## K2Pt4SeS5 (Cm)
GGA-PBEsol results
remark: doubtful: two programs disagree under PBEsol
hole mass (harmonic mean over directions): 1.531 m_e

## Co6Pt12Cu (No. 148)
r2SCAN meta-GGA results
quadrupole coupling size (Cu): 3.89 MHz
highest NQR line (Cu): 1.94 MHz

## Fr2SnTeS2 (No. 12)
r²SCAN+rVV10 results
field gradient Vzz (Sn): -14.4 ×10²¹ V/m²
field gradient's asymmetry (Sn): 0.84
field gradient Vzz (Te): 65.3 ×10²¹ V/m²
field gradient's asymmetry (Te): 0.01

## CaPd4Ga2Al (No. 166)
r2SCAN meta-GGA results
resistivity times mean free path along worst axis: 15.3 ×10⁻¹⁶ Ω m²

## ZrCo5B2 (Immm)
r2SCAN meta-GGA results
quadrupole coupling size (B): 0.444 MHz
highest NQR line (B): 0.222 MHz

## CaIn2Se4 (No. 97)
r²SCAN+rVV10 results
distance to the next valence band: 0.11 eV

## Ba8Ag2P (No. 12)
r2SCAN meta-GGA results
field gradient Vzz (Ag): -4.02 ×10²¹ V/m²
field gradient's asymmetry (Ag): 0.67
field gradient Vzz (P): -1.03 ×10²¹ V/m²
field gradient's asymmetry (P): 0.69

## 1L WSi2N4/Ir (100)
r²SCAN+rVV10 results
unrelaxed work of separation: 0.534 J/m²
spacing: 3.18 Å
work function of the contact: 5.74 eV
change of vacuum level on adding the sheet: -1.02 eV

## MgPt4Cu3 (No. 51)
r2SCAN meta-GGA results
unscreened plasma energy of free electrons: 5.03 eV
least unscreened plasma energy over polarisations: 4.83 eV
plasmonic quality −ε1/ε2 at 633 nm: 0.38
sunlight absorbed by an opaque piece: 34 %
daylight through a 10 nm film: 24 %
width of hyperbolic range: 0.00 eV

## Ag3PdBr7 (No. 8)
r²SCAN+rVV10 results
hole mass (at 17° from c): 1.9 m_e
hole mass (at 17° from the normal to the bc plane): 2.1 m_e
hole mass (along b): 4.5 m_e

## Ag2BrI (No. 186), two-dimensional structure, thickness of 3 layers
PET-OMAD-S+D3(BJ) (machine-learned potential) results
cleavage energy: 0.46 J/m2

## Sr2CoFeO6 (No. 139)
r²SCAN+U results
bulk modulus: 142 GPa

## GeSeS (No. 25), absolute temperature 600 K
r²SCAN+rVV10 results
lattice thermal conductivity (a): 13 W/(m K)
lattice thermal conductivity (b): 9.8 W/(m K)
lattice thermal conductivity (c): 0.51 W/(m K)

## Bi4SiSe7 (No. 164), hole transport
r²SCAN + SOC results
remark: The undoped crystal's own electrons and holes change the coefficient by 10 μV/K or more up to 10¹⁹ per cm³ at 300 K, up to 10²⁰ at 600 K and up to 10²¹ at 900 K, and the second set's often at heavier doping and lower temperature too. Those values, of which some even have their sign reversed, hang on the gap, and on giving electrons and holes the same relaxation time. r2SCAN usually makes a gap too narrow. HSE06 gives these bands a gap of 0.22 eV
Seebeck coefficient at 600 K (doping 1e+18 per cm³): -81 μV/K
Seebeck coefficient at 600 K (doping 1e+20 per cm³): 218 μV/K
Seebeck coefficient at 600 K (doping 1e+21 per cm³): 112 μV/K

## BaHgGa2Cl8 (No. 148)
r²SCAN+rVV10 results
formation energy: -1.64 eV/atom

## Ca2IrSi (No. 160)
PBEsol + SOC results
electron phonon coupling lambda: 0.60
three lowest branches share of lambda: 67 %
superconducting temperature: 1.6 K
superconducting temperature anisotropic: 2.5 K
superconducting temperature by McMillan's formula: 1.9 K
superconducting temperature by Allen and Dynes formula: 2.0 K